Computed values

Compound, Symmetry, Theory, Remark, Result
cubic InCa3O4, Pm-3m, PBEsol, -, total spin moment per formula unit 0.00 μB
ScZrPd6, I4mm, r²SCAN, -, magnetic moment 0.00 μB per formula unit
A15 OsMo3, Pm-3n, r²SCAN, -, magnetic moment 0.00 μB per formula unit
monoclinic Sb2O3, C2/c, r2SCAN+U+rVV10, -, total spin moment per formula unit 0.00 μB
tetragonal MnLa2O4, P4_2/ncm, r²SCAN, -, total magnetic moment 0.00 μB per formula unit
monoclinic VAlGa2Mg2S6Se2, Cm, rSCAN, another spin order may be lower, net moment per formula unit 2.00 μB
trigonal FeCoLiF6, P312, r2SCAN+U, -, net moment per formula unit 6.50 μB
orthorhombic AlGdB4, Cmmm, PBE+U, -, net magnetic moment 0.00 μB/formula unit
triclinic BeRe8Ca2B7, P1, PBEsol, -, net magnetic moment 0.00 μB per formula unit
cubic Co2TiZr, Fm-3m, r²SCAN, -, magnetic moment per formula unit 1.85 μB
K5Ti3ON5, Ima2, r²SCAN, -, total magnetic moment per formula unit 0.00 μB
Rb2KMg3H9, P63/mmc, r²SCAN, -, magnetic moment 0.00 μB per formula unit